Nd₂O₂CN₂ (P-3m1, #164) by r²SCAN -> constant-volume specific heat capacity at 298 K 0.359 kJ/(kg K)
AlAuV₂ (I4/mmm, #139) by r2SCAN+SOC -> V orbital moment for magnetization along the c axis -0.023 Bohr magnetons, μ_orb of V (spins ∥ a) -0.019 Bohr magnetons
C₁₅H₁₃ClN₄O₄ (P-1, #2) by r2SCAN+rVV10 -> average atomic basin volume of carbon from Bader analysis 10.1 Å3, average atomic basin volume of hydrogen from Bader analysis 5.6 Å3, average atomic basin volume of oxygen from Bader analysis 16.9 Å3, average atomic basin volume of nitrogen from Bader analysis 15.7 Å3, average atomic basin volume of chlorine from Bader analysis 5.5 Å3
ScNpMoO6 (P42nm) by r2SCAN+U -> size of the spin moment per neptunium atom with spin-orbit interaction included 1.31 Bohr magnetons, size of the spin moment per molybdenum atom with spin-orbit interaction included 1.61 Bohr magnetons, total m_s (with SOC) 3.93 μB per formula unit
SrGeF₆ (Fm-3m, #225) by GGA-PBEsol -> ν_H 0.336
Sr2ZnZrS5 (Cmc21) by r²SCAN -> elastic constant C44 27.6 GPa, elastic constant C55 35.7 GPa, elastic constant C66 34.8 GPa
Pu₃InBa₄O₁₂ (Im-3m, #229) by r²SCAN -> nearest-neighbour Pu–O distance 2.16 Å, nearest-neighbour In–O distance 2.18 Å, nearest-neighbour Ba–O distance 3.07 Å
RuO₅P (C2/c, #15) by r²SCAN (remark: without LO-TO splitting) -> highest optical phonon frequency at Γ 1080 cm^-1
Au₂RhMg₃Y₃ (P-62m, #189) by r²SCAN -> average atomic basin volume of yttrium from Bader analysis 17.1 Å3, average atomic basin volume of magnesium from Bader analysis 7.7 Å3, average atomic basin volume of rhodium from Bader analysis 45.0 Å3, average atomic basin volume of gold from Bader analysis 39.7 Å3
Pm-3m BaNbO3(111) on P63/mmc La(0001) by r2SCAN+rVV10 -> interfacial work of separation 2.34 J/m^2, minimum interfacial distance 2.56 Å, Φ(BaNbO₃) − Φ(La) 0.77 eV
BiAgSrBa (F-43m, #216) by r2SCAN+rVV10 and r2SCAN -> elastic constant C11 65.2 GPa, elastic constant C12 17.6 GPa, elastic constant C44 17.5 GPa
AuSe₂O₅ (C2/c, #15) by r2SCAN+rVV10 -> atomic volume 14.9 Å3/atom
Ag₄La₅ (C2/m, #12) by r²SCAN -> Fermi-level density of states 0.96 per eV per atom
SnZnSbP (I2₁2₁2₁, #24) by r2SCAN+rVV10 -> E_form -0.12 eV atom⁻¹
Cs2Cd(SeO3)2 (R-3m), electrons by r2SCAN+SOC -> thermoelectric power (TEP) at 300 K with doping of 1e+18 per cubic centimetre -470 μV/K, thermoelectric power (TEP) at 300 K with doping of 1e+19 per cubic centimetre -276 μV/K, thermoelectric power (TEP) at 300 K with doping of 1e+20 per cubic centimetre -110 μV/K, thermoelectric power (TEP) at 300 K with doping of 1e+21 per cubic centimetre -14 μV/K
NbAgRb₂S₄, slab model of the (010) surface, ~14 Å thick, outermost S replaced by Se by HISS+SOC -> VBM depth below vacuum 5.66 eV
Bi₂CsF₇ (Cmmm, #65), uniaxial [001] strain of +1.5% by HSE -> lowest Γ-point phonon frequency excluding acoustic modes (imaginary reported as negative) -125.5 cm^-1
Bi₄Ga₃AlCd₄Te₄ (R3m, #160) by BEEF-vdW (remark: doubtful: it includes the strain energy of another functional's geometry) -> E_form -0.18 eV atom⁻¹
wurtz-stannite CdCu₂SiSe₄ by r²SCAN -> bandgap at 300 K computed with the r²SCAN functional 0.69 eV
AgZn5 (Cmmm), -1.2% biaxial strain in the (001) plane by r²SCAN (remark: doubtful) -> E_strain 2.064 meV atom⁻¹
Al₂Ni₄La₃ (C2/m, #12) by r²SCAN -> bandwidth of hyperbolic dispersion 0.00 eV, average interband ε₂ between 800 and 2500 nm 41
CsCl-type AlRu, cadmium replacing ruthenium, 1/16 substitution by optB86b-vdW (remark: doubtful: it includes the strain energy of another functional's geometry) -> ΔE_sub 1.02 eV
ScRhSi2 (Pnma) by r2SCAN+SOC (remark: The undoped crystal's own electrons and holes change the coefficient by 10 μV/K or more up to 10²¹ per cm³ at 300 K, up to 10²¹ at 600 K and up to 10²¹ at 900 K, and the second set's often at heavier doping and lower temperature too. Those values hang on the overlap, and on giving electrons and holes the same relaxation time. HSE06 gives these bands no gap) -> c-axis Seebeck coefficient α_c (undoped, T = 300 K) 1 μV/K, c-axis Seebeck coefficient α_c (undoped, T = 600 K) -2 μV/K, c-axis Seebeck coefficient α_c (undoped, T = 900 K) -5 μV/K
Ga₅Ir₂Ba (Immm, #71) by MACE-MPA-0 (machine-learned potential) -> K_0 41 GPa